Computed values

With r2SCAN meta-GGA, we obtain for orthorhombic Zn5Au3 [Cmmm] an energy above hull of 35 meV/atom, a cohesive energy of 2.37 eV/atom, a states at Fermi level of 0.23 per eV per atom, an unenhanced Sommerfeld coefficient of 4.40 mJ/(mol K²), a density of 12.43 g/cm³ and a formation energy with spin-orbit coupling of -0.180 eV/atom.

Calculations on LaInSnGe [Pmmm] with r2SCAN meta-GGA yield an energy above hull of 66 meV/atom, a cohesive energy of 3.89 eV/atom, a states at Fermi level of 0.48 per eV per atom, an unenhanced Sommerfeld coefficient of 4.48 mJ/(mol K²), a density of 7.25 g/cm³ and a formation energy with spin-orbit coupling of -0.526 eV/atom.

With r2SCAN meta-GGA, we obtain for monoclinic Cu2Pt3Pd4 [C2/m] an energy above hull of 58 meV/atom, a cohesive energy of 4.62 eV/atom, a states at Fermi level of 1.31 per eV per atom, an unenhanced Sommerfeld coefficient of 27.90 mJ/(mol K²), a density of 14.56 g/cm³ and a formation energy with spin-orbit coupling of -0.045 eV/atom.

Calculations on cubic W3V [Fm-3m] with r2SCAN meta-GGA yield an energy above hull of 0.0 meV/atom, a cohesive energy of 7.24 eV/atom, a states at Fermi level of 0.39 per eV per atom, an unenhanced Sommerfeld coefficient of 3.72 mJ/(mol K²), a density of 16.44 g/cm³ and a formation energy with spin-orbit coupling of -0.081 eV/atom.

Calculations on tetragonal Rh3Ni [P4/mmm] with r2SCAN meta-GGA yield an energy above hull of 32 meV/atom, a cohesive energy of 5.21 eV/atom, a states at Fermi level of 1.21 per eV per atom, an unenhanced Sommerfeld coefficient of 11.44 mJ/(mol K²) and a density of 11.67 g/cm³.

Calculations on monoclinic SnRh2Ni8 [C2/m] with r2SCAN meta-GGA yield an energy above hull of 91 meV/atom, a cohesive energy of 4.68 eV/atom, a states at Fermi level of 1.08 per eV per atom, an unenhanced Sommerfeld coefficient of 27.8 mJ/(mol K²), a density of 10.01 g/cm³ and a formation energy with spin-orbit coupling of -0.013 eV/atom.

Calculations on cubic VCo2Ge [Fm-3m] with r2SCAN meta-GGA yield an energy above hull of 37 meV/atom, a cohesive energy of 4.74 eV/atom, a states at Fermi level of 0.73 per eV per atom, an unenhanced Sommerfeld coefficient of 6.88 mJ/(mol K²) and a density of 8.55 g/cm³.

Calculations on monoclinic RhY6P2Se3 [C2/m] with r2SCAN meta-GGA yield an energy above hull of 44 meV/atom, a cohesive energy of 5.52 eV/atom, a states at Fermi level of 0.47 per eV per atom, an unenhanced Sommerfeld coefficient of 13.3 mJ/(mol K²) and a density of 5.47 g/cm³.